Calculated properties

C11H8Br3HgN3O [C2/m] by r2SCAN+rVV10 -> E_f -0.1 eV/atom
TaRu₂ intermetallic [Pnma, #62] by r²SCAN -> mean Bader basin volume V_Bader of Ta 12.4 Å3, mean Bader basin volume V_Bader of Ru 16.3 Å3
tetragonal zinc orthotitanate, Li_Zn, Wyck. 4a, frac. coords. 0 0.24 0 by r2SCAN with HSE06 band edges (remark: further charges may be stable) -> unpaired-spin count for q = 0 1, unpaired-spin count for q = -1 0.00
NiAuBi₂ intermetallic [P3̄m1, #164] by r²SCAN (remark: metallic, and in good metals electrons carry most of the heat) -> ratio of bulk modulus to shear modulus 3.39, longitudinal sound velocity 3.16 km/s, transverse elastic wave velocity v_t 1.45 km/s, v_m 1.64 km/s, Debye temperature T_D 173 K, minimum phonon thermal conductivity 0.42 W/mK
Ta₉Sn₂Pb intermetallic [C2/m, #12], biaxial ε_∥ = -3.6%, (100) plane by GGA-PBEsol -> min. optical phonon freq. at Γ (imag. as negative) 45.70 cm-1
calcium metavanadate [C2/m, #12], Mo_V by HSE06 -> ε(+1/0) − E_v 3.47 eV, E_c − ε(+1/0) 1.04 eV
Hf₂CrAl₃ intermetallic [P6₃/mmc, #194] by r²SCAN -> shear modulus of elasticity 97.9 GPa, elastic modulus (E) 232 GPa, ν 0.19, density ρ 7.90 g/cc, bulk modulus B 123 GPa, universal elastic anisotropy (A_U) 0.02
RhPt₂Zn₃ intermetallic [P4/mmm, #123] by r²SCAN -> g(E_F) 0.20 per eV per atom
NiPt4Zn3 [I4/mmm] by r²SCAN -> shear modulus of elasticity 74.0 GPa, elastic modulus (E) 198 GPa, ν 0.34, density ρ 15.5 g/cc, bulk modulus B 204 GPa, universal elastic anisotropy (A_U) 0.83
strontium lanthanum gold antimonide SrLaAu₂Sb₂ [P3̄m1, #164] by GGA-PBEsol (remark: doubtful) -> intraband plasma frequency ω_p (E ∥ c) 1.391 eV, ρλ along the c-axis 91.17 10⁻¹⁶ Ω m²
Cd3HgZn2Se6 [Cm] by GGA-PBEsol -> cell volume per atom 26 Å^3/atom
Ta₄Mo intermetallic [R3̄m, #166], +2.25% [112̄0] uniaxial strain by SevenNet-l3i5 (machine-learned potential) -> strain energy 1.971 meV per atom, uniaxial stress (+ tensile, − compressive) 1.557 GPa
BaAu₄In₆ intermetallic [P6̄m2, #187] by r²SCAN -> R at λ = 450 nm 68 %, R at λ = 550 nm 70 %, R at λ = 633 nm 74 %, R at λ = 650 nm 73 %
C16 Zr2Ni [I4/mcm] by r²SCAN -> % change in a per 1% change in cell volume 0.26, % change in c per 1% change in cell volume 0.48
V₂NbMo intermetallic [P4/mmm, #123], using the V₂NbFe cell parameters by GGA-PBEsol -> min. optical phonon freq. at Γ (imag. as negative) 138.5 cm-1
Hf2CoIn [Fm-3m], double counting: fixed, bands: pbesol, kelvin: 600 by PBEsol+DMFT at 600 K with a fixed double counting, paramagnetic -> gap in the paramagnetic DMFT spectral function 0.0 eV, ratio of the DMFT effective mass to the band mass 2.44, DMFT electronic specific heat coefficient per formula unit 29.0 mJ/(mol K²), maximum single-axis long-lived local moment of the paramagnetic phase from DMFT 1.63 μB, maximum DMFT instantaneous local moment √⟨m_z²⟩ 1.89 μB
CaHgP₂O₇ [P1̄, #2] by r²SCAN -> m_h* (10° from b) 1.5 m_e, hole effective mass at 16° from the normal to the bc plane 6.9 m_e, m* of holes at 13° from the normal to (001) 12 m_e
wurtzite-stannite Cu₂CdSiS₄, biaxial ε_∥ = -0.75%, (010) plane by PBEsol0 -> theoretical band-gap energy 3.0 eV [lab value: unstrained Cu2CdSiS4 (orthorhombic, Pmn21): band gap = 2.45 eV]
hafnium molybdenum silicide HfMoSi [Pnma, #62] by r²SCAN -> γ (most stable face and termination) 2.51 J m⁻²
CaSnGeCl₆ [P4₂nm, #102] by r2SCAN+rVV10 -> energy above the convex hull 69 meV per atom, cohesive energy 3.55 eV/atom, density ρ 2.89 g/cc, E_form (SOC) -1.589 eV/atom
C₁₃H₁₄N₂ [P1̄, #2] by r2SCAN+rVV10 -> shortest H–N distance 1.03 Å, shortest C–H distance 1.08 Å, shortest C–N distance 1.33 Å, shortest C–C bond length 1.38 Å
In2Sn2S3 [C2/c] by r2SCAN+rVV10 -> real part ε_1 of the complex permittivity for 633 nm light 16, imaginary dielectric function ε_2(633 nm) 18
FeB-type YNi by r²SCAN -> r.m.s. amplitude of vibration of yttrium parallel to the a axis at 298 K 0.100 Å, √⟨u_b²⟩ of Y at 298 K 0.105 Å, Y c-axis RMS displacement at 298 K 0.095 Å, r.m.s. amplitude of vibration of nickel parallel to the a axis at 298 K 0.109 Å, √⟨u_b²⟩ of Ni at 298 K 0.109 Å, Ni c-axis RMS displacement at 298 K 0.112 Å
copper cobalt fluoride CuCo₂F₆ [P4₂/mnm, #136] by r2SCAN+U shifted to the HSE06 gap -> refractive index extrapolated to infinite wavelength 1.57, clamped-ion dielectric permittivity ε(∞) 2.48, index of refraction n for 589 nm light 1.60, birefringence in the long-wavelength limit 0.021, birefringence at a wavelength of 589 nm 0.030, Abbe number V_d 29
BaSi₂B₂O₈ [Pnma, #62], conduction electrons by r2SCAN with spin–orbit coupling -> thermopower at 900 K for a doping level of 1e+18 cm⁻³ -555 μV K⁻¹, thermopower at 900 K for a doping level of 1e+19 cm⁻³ -358 μV K⁻¹, thermopower at 900 K for a doping level of 1e+20 cm⁻³ -173 μV K⁻¹
Pb₂Sn₂AsSb₃ [C2/m, #12] by vdW-DF2 -> E_f 0.1 eV/atom
Eu₂VSbO₇ [Ima2, #46] by r²SCAN -> electron occupation of the 5s subshell per antimony atom 0.7, occupied Sb 5s band center relative to the Fermi level -10.16 eV, electron occupation of the 5p subshell per antimony atom 1.1, occupied Sb 5p band center relative to the Fermi level -6.95 eV, electron occupation of the 2p subshell per oxygen atom 4.9, occupied O 2p band center relative to the Fermi level -4.53 eV
Ti₄MoCu₃ intermetallic [P4/mmm, #123] by r²SCAN -> net magnetic moment μ 0.3 μB per atom
SrAu2P4 [Fddd], (013) surface, ending in P over P and SrAu2 by r²SCAN -> outward shift δz of outer P atoms with respect to mid-slab -0.24 Å
ordered InAs₀.₅P₀.₅ [P4/nmm, #129], 2/2 superlattice by RPA@r2SCAN -> E_f -0.1 eV/atom
Pb2(BO3)Br [P321] by r²SCAN -> dominant Raman mode frequency 73 cm-1, strongest Raman peak area as % of total spectral area 51, scattering efficiency per unit path length and solid angle of the strongest Raman peak 380 ×10⁻⁹ per cm per sr, summed Raman efficiency ΣS_i (all peaks) 750 ×10⁻⁹ per cm per sr, Tr(ε_∞)/3 4.00
copper zirconium telluride Cu₂ZrTe₃ [C2/m, #12] by r2SCAN+rVV10 -> daylight transmittance at a film thickness of 10 nm 33 %, quasi-static Q_LSPR (−ε_1/ε_2) at 633 nm 0.00, reflectance at 633 nm 40 %, reflectance difference between polarizations at 633 nm 3 points, average interband ε_2 from 800 to 2500 nm 5.9, average C_abs/V of a small sphere in water (λ = 700–1350 nm) 2.69 μm² per μm³